| crystal | symmetry | method | result |
|---|---|---|---|
| Ga8PAs7 | R3m | PET-OMat-S (machine-learned potential) | unit cell volume (hexagonal axes, 48 atoms) 1125 Å³ |
| Al4BAs5 | R3m | HSE | volume of the conventional unit cell (hexagonal axes, Z = 3) 633.5 Å³ |
| InGaBi2 | I-42d | r2SCAN+rVV10 | volume of the unit cell 552.3 Å³; number of atoms in the cell 16 |
| YInO3 (yttrium indium oxide) | P63/mmc | r²SCAN | unit cell volume 141.4 Å³; number of formula units Z 2; volume per atom 14.14 Å³ |
| W11Ru | Immm | GGA-PBEsol | volume of the conventional unit cell (24 atoms) 372.8 Å³; volume per atom 15.53 Å³ |
| Fe8Co2Ga | C2/m | r²SCAN | volume of the conventional unit cell 257.0 Å³; number of formula units Z 2 |
| Zn6SeTe5 | C2 | GGA-PBEsol | unit cell volume 647.0 Å³; number of atoms in the cell 24 |
| NdTe2 (neodymium ditelluride) | P4/nmm | optPBE-vdW | unit-cell volume 190.4 Å³; number of formula units Z 2 |
| ZnSiSb2 | I-42d | PET-OMAD-S (machine-learned potential) | volume of the conventional unit cell (16 atoms) 433.1 Å³; volume per atom 27.07 Å³ |
| Nd6Pd13Zn4 | Im-3m | r²SCAN | unit cell volume (46 atoms) 887.3 Å³ |
| CoSbS (cobalt antimony sulfide) | Pca21 | r2SCAN+rVV10 | cell volume (12 atoms) 197.0 Å³ |
| Mg2NCl (magnesium nitride chloride) | R-3m | r²SCAN | cell volume (hexagonal axes, 12 atoms) 167.3 Å³ |
| Nb2Te3 | C2/m | r²SCAN | unit cell volume 542.2 Å³; number of formula units Z 4; volume per atom 27.11 Å³ |
| CaAc3 | P63/mmc | r²SCAN | volume of the unit cell 362.1 Å³; number of formula units Z 2 |
| PrSeF | P4/nmm | HSE | conventional cell volume 117.6 Å³; number of formula units Z 2 |
| WO2Br2 (tungsten dioxydibromide) | P4/mmm | r²SCAN | volume of the conventional unit cell (5 atoms) 125.6 Å³; volume per atom 25.12 Å³ |
| ZnIn6Sn2 | C2/m | r²SCAN | volume of the conventional unit cell (Z = 2) 458.5 Å³ |
| Ba2PdH6 | Cmce | GGA-PBEsol | conventional cell volume (Z = 4) 497.7 Å³ |
| Si3P4 | P63/m | PET-OMat-S (machine-learned potential) | unit-cell volume (14 atoms) 304.9 Å³ |
| ZrW2O8 (zirconium tungstate) | P213 | r2SCANh | unit cell volume (Z = 4) 776.2 Å³; volume per atom 17.64 Å³ |
| ScYN2 | I41/amd | GGA-PBEsol | volume of the unit cell 204.7 Å³; number of atoms in the cell 16 |
| SiGe | Pmma | LDA | volume of the unit cell 82.41 Å³; number of atoms in the cell 4 |
| silicon-II | - | MACE-MPA-0 (machine-learned potential) | cell volume (4 atoms) 60.71 Å³ |
| NiAs-type nickel(II) telluride | - | r²SCAN | volume of the unit cell (4 atoms) 73.96 Å³ |
| TaTiAl6 | Cmmm | PET-OMAD-S (machine-learned potential) | volume of the unit cell 249.3 Å³; number of atoms in the cell 16; volume per atom 15.58 Å³ |
| TlSb (thallium antimonide) | P21/c | r2SCAN+rVV10 | cell volume V 512.8 Å³; number of atoms in the cell 16; volume per atom 32.05 Å³ |
| ZrTiZn | I4mm | HSE | conventional cell volume (6 atoms) 110.4 Å³; volume per atom 18.39 Å³ |
| PbSnS2 | P21/c | r2SCAN+rVV10 | unit-cell volume 405.3 Å³; number of formula units Z 4 |
| Sc6Os7Al16 | Fm-3m | r²SCAN | volume of the unit cell 1879 Å³; number of formula units Z 4 |
| Na2CeHgF8 | P4/nmm | r²SCAN | unit cell volume 329.3 Å³; number of atoms in the cell 24; volume per atom 13.72 Å³ |
| WGe2 | I4/mmm | PET-OMAD-S (machine-learned potential) | unit-cell volume (6 atoms) 89.45 Å³; volume per atom 14.91 Å³ |
| AgBiSe2 (silver bismuth selenide) | R-3m | r2SCAN+rVV10 | cell volume V (hexagonal axes) 378.6 Å³; number of atoms in the cell 12; volume per atom 31.55 Å³ |